DFT results

When K2Na2SSe in P4mm, no. 99 is calculated with r²SCAN+rVV10, the cell volume V is 169.7 Å³ and the number of formula units Z is 1. We ran SevenNet-0+D3(BJ) (machine-learned potential) on BiClSe in P2_1/m, no. 11 and found that its cell volume V is 174.0 Å³ and its number of atoms in the cell is 6.